First-principles data

| Crystal | Space group | Theory | Result |
|---|---|---|---|
| K4PI | R-3m | GGA-PBEsol | unit cell volume (hexagonal axes, 18 atoms) 775.1 Å³ |
| rhombohedral InGa<sub>4</sub>As<sub>5</sub> | R3m | GFN1-xTB (tight binding) | cell volume V (hexagonal axes) 727.6 Å³; number of formula units Z 3 |
| Ba3Nb2O8 | Cm | r2SCAN+rVV10 | conventional cell volume 444.9 Å³; number of atoms in the cell 26; volume per atom 17.11 Å³ |
| cubic PdCuGa<sub>2</sub> | Fm-3m | SevenNet-0 (machine-learned potential) | unit-cell volume 232.3 Å³; number of atoms in the cell 16 |